First-principles data

Mg2Cu6Al5 (Pm-3) was studied in r2SCAN, where its energy above the hull (EAH) equals 0.0 meV per atom, its cohesive energy of the solid equals 3.70 eV atom⁻¹, its DOS(EF) equals 0.23 per eV per atom, its γ_bare equals 7.2 mJ/(mol K²) and its calculated density equals 5.11 g cm⁻³.